Calculated properties

AlCNSi in Pmn2_1, orthorhombic was studied in DD-r²SCANH, where its computed VBM–CBM gap equals 2.92 eV. An Er(Mg) center in magnesium selenate in Cmcm, orthorhombic (assuming phase equilibrium with the bulk decomposition products) was studied in r²SCAN with HSE06 band edges, where its formation energy in the +1 charge state with the Fermi level at the valence band maximum equals -1.54 eV and its formation energy in the -1 charge state with the Fermi level at the valence band maximum equals 6.23 eV. CuO6PtSr3 in C2/c, monoclinic (evaluated at temperature T = 600 K) was studied in r2SCAN meta-GGA, where its cubic anharmonicity of the forces at classical thermal amplitudes as a percentage of the harmonic term equals 22, its percentage contribution of four-phonon processes to the scattering of heat-carrying phonons equals 9 and its Wigner coherence term as a percentage of total κL equals 18. Within r2SCAN meta-GGA, Y4UP5 in Immm is found to have a D(EF) with spin-orbit interaction of 0.21 per eV per atom. Within HSE06 hybrid DFT, a Co(Mg) center in GeMgO6Te in P-31c, trigonal is found to have a (1+/0) level relative to the valence band maximum of 1.03 eV and a (1+/0) level's depth below the conduction band minimum of 3.70 eV. Ca2Sc3N4 in R-3m was studied in DFT (PBEsol), where its shear modulus equals 36 GPa and its Young's modulus (Y) equals 96 GPa. Within r2SCAN meta-GGA, double perovskite tricalcium tungstate is found to have a K/G of 1.90, a longitudinal sound velocity of 6.59 km s⁻¹, a transverse sound velocity of 3.66 km s⁻¹, an average acoustic velocity of 4.08 km s⁻¹, a Debye temp. of 519 K and a κph,min of 1.4 W/m-K. C8H7Cl2NO in P2_1/c, monoclinic was studied in r²SCAN+rVV10, where its heat of formation equals -0.21 eV atom⁻¹.